Simulation summary

* Ba2CaFeO6 (Fm-3m), (110) surface, 11.5 Å film: PBEsol+DMFT long-time d-shell moment in the paramagnet (maximum over sites) 2.762 μ_B, maximum instantaneous local moment of a d shell 3.047 μ_B
* Be2SnSiAs4 (I-4, no. 82): r2SCAN-L calculated bandgap energy 0.91 eV